{"formula": "CsBiCuBr6", "sg": "P1", "xc": "HSE06 hybrid DFT", "computed band gap [eV]": 1.58}